Calculations on AcNpO4 (C2/c) with HSE06 yield a calculated bandgap of 2.88 eV.